With DFT (LDA), we obtain for Zr2SSeTe2 (P3m1) a unit cell volume of 151.1 Å³ and a number of atoms in the cell of 6. Calculations on YHCl2 (P63/mmc) with HSE06+D3(BJ) yield a cell volume V of 150.4 Å³ and a number of atoms in the cell of 8. Calculations on SmRhSe (F-43m) with DFT-PBE yield a unit cell volume (12 atoms) of 263.0 Å³. Calculations on Re2MoO9 (Cmmm) with PET-OMat-S (machine-learned potential) yield a unit cell volume of 361.3 Å³ and a number of atoms in the cell of 24. With DFT-r2SCAN, we obtain for VNbC2 (Imma) a conventional cell volume of 325.6 Å³, a number of formula units Z of 8 and a volume per atom of 10.17 Å³. Calculations on ScPd2Si2 (P4/nmm) with DFT-r2SCAN yield a unit cell volume of 161.1 Å³ and a number of formula units Z of 2. Calculations on TlIn2P3 (I-4m2) with DFT-PBE yield a conventional cell volume (Z = 2) of 325.8 Å³. With DFT-HSE06, we obtain for Pb3Cl4Br2 (P-3m1) a unit cell volume (9 atoms) of 274.2 Å³ and a volume per atom of 30.46 Å³. With MS-PBEl, we obtain for TiAuGa2 (P4/mmm) a cell volume V (Z = 1) of 63.42 Å³ and a volume per atom of 15.85 Å³. With DFT-r2SCAN, we obtain for L12 TiPd3 a unit cell volume of 59.00 Å³, a number of formula units Z of 1 and a volume per atom of 14.75 Å³. Calculations on Y3Rh2Pt (P4/mmm) with MS-PBEl yield a volume of the unit cell of 122.8 Å³ and a number of formula units Z of 1. Calculations on CrAl3O6 (R3) with PBE+U yield a unit cell volume (hexagonal axes, 30 atoms) of 274.2 Å³. Calculations on Pb2HgSe3 (P-3m1) with MACE-MPA-0 (machine-learned potential) yield a unit cell volume of 168.0 Å³, a number of atoms in the cell of 6 and a volume per atom of 27.99 Å³. Calculations on SnMoS4 (P-6m2) with rVV10 yield a unit cell volume of 124.0 Å³ and a number of formula units Z of 1. Calculations on YCBr (C2/m) with vdW-DF-cx yield a unit cell volume (Z = 4) of 253.7 Å³ and a volume per atom of 21.14 Å³. Calculations on Ti4Si3Ge (P2/m) with DFT-PBE yield a unit-cell volume of 120.8 Å³ and a number of formula units Z of 1. Calculations on In2GaP2As (Cm) with DFT-r2SCAN yield a unit cell volume (Z = 2) of 295.5 Å³. With r2SCAN+rVV10, we obtain for Cs2S2 (P-62m) a unit cell volume (12 atoms) of 464.5 Å³. With PET-OMat-S (machine-learned potential), we obtain for Nb2TaVGe4Sb4 (I4mm) a volume of the conventional unit cell of 457.4 Å³, a number of atoms in the cell of 24 and a volume per atom of 19.06 Å³. Calculations on UReB3 (P63/mmc) with r2SCAN+SOC yield a cell volume (10 atoms) of 113.3 Å³. With DFT-PBEsol, we obtain for IrCuSn4 (P4/mmm) a unit cell volume of 128.5 Å³ and a number of atoms in the cell of 6. With DFT-PBE, we obtain for Ti3CN2 (P-3m1) a unit-cell volume (6 atoms) of 58.65 Å³. Calculations on TmAg2SbS4 (C2) with r2SCAN+rVV10 yield a unit cell volume of 347.0 Å³ and a number of formula units Z of 2. Calculations on SrCaCuN (Cmcm) with r2SCAN+D3(BJ)-ATM yield a conventional cell volume (Z = 4) of 336.0 Å³. Calculations on Ba2ScO3F (P4/nmm) with DFT-HSE06 yield a unit cell volume of 234.0 Å³, a number of formula units Z of 2 and a volume per atom of 16.72 Å³. Calculations on Rb5AgTe3 (P-62m) with DFT-PBEsol yield a cell volume V (Z = 1) of 425.8 Å³. Calculations on Nb4Mo3Ru (Pmmm) with OFR2 yield a conventional cell volume (8 atoms) of 129.5 Å³. With r2SCAN+rVV10, we obtain for C18H22MgO14 (P-1) a unit-cell volume of 478.5 Å³ and a number of formula units Z of 1. With MACE-MPA-0 (machine-learned potential), we obtain for Sr5Ta4O15 (P-3m1) a unit cell volume of 331.7 Å³, a number of formula units Z of 1 and a volume per atom of 13.82 Å³. Calculations on NaBa2La2Zn12 (I4/mmm) with DFT-r2SCAN yield a cell volume of 815.0 Å³ and a number of atoms in the cell of 34. Calculations on W3Mo (Cmcm) with DFT-r2SCAN yield a unit cell volume of 253.4 Å³, a number of atoms in the cell of 16 and a volume per atom of 15.84 Å³. Calculations on Sc6FeTe2 (P-62m) with DFT-r2SCAN yield a conventional cell volume (Z = 1) of 198.4 Å³ and a volume per atom of 22.04 Å³.